Crystal; Symmetry; Method; Result
Cu2MnSb (copper manganese antimonide); #123; r2SCAN + SOC; "magnetic anisotropy constant K 1.23 MJ/m³; E_MCA 0.47 meV per magnetic atom"
ScMnRuSi2; I-4m2; r2SCAN + SOC; "magnetic anisotropy constant K 0.86 MJ/m³; E_MCA 0.41 meV per magnetic atom; μ₀H_K 5.1 T; magnetic hardness parameter √(K/(μ₀M_s²)) 2.44; upper limit of the energy product 36 kJ/m³; spin magnetization 0.43 T"